First-principles data

According to r2SCAN, CaCo4Sn6 (I-42m) has a calculated E_gap of 0.00 eV.
At the HSE06 level, intermetallic NbRuCo (P6₃/mmc, no. 194) shows a minimum optical phonon frequency ω_min at the Γ point (imaginary modes negative) of 122.5 cm^-1.